RhAgTe4 (001) surface (Cmcm), slab: large by RPBE → ΔE_OH* (RPBE) 0.76 eV, ΔE_OOH* (RPBE) 4.04 eV, DFT-RPBE adsorption energy of OH relative to that of OOH -3.29 eV